{"formula": "USnNi (MgAgAs type, F-43m, Z = 4, X-ray diffraction)", "source": "measured", "unit cell volume [Å³]": 260.3}